Computed values

We ran r2SCAN on Ba₃Bi₂PaO₉ [#164] and found that its unit-cell volume is 262.7 Å³, its number of atoms in the cell is 15 and its volume per atom is 17.51 Å³.